Calculated properties

SrI2 [Pbca]; r2SCAN+rVV10; E_hull: 0.0 meV/atom; E_coh: 3.56 eV atom⁻¹; calculated density: 4.59 g/cm^3; formation energy per atom including spin-orbit coupling: -1.922 eV atom⁻¹; vs experiment: cohesive energy = 3.23 eV per atom (heats of formation), density = 4549 kg/m³ (298 K), formation enthalpy = -135.5 kcal/mol (298 K)
Li2Sr2AsP [P-6m2]; r²SCAN; E_hull: 3 meV/atom; E_coh: 3.35 eV atom⁻¹; calculated density: 3.55 g/cm^3
KTl2PrI6 [R3]; r2SCAN+rVV10 (remark: 4f levels left out); E_hull: 69 meV/atom; calculated density: 4.81 g/cm^3; formation energy per atom including spin-orbit coupling: -1.208 eV atom⁻¹
TlFe2SnCl8 [P1]; r2SCAN+U+rVV10; E_hull: 109 meV/atom; calculated density: 3.51 g/cm^3; formation energy per atom including spin-orbit coupling: -1.087 eV atom⁻¹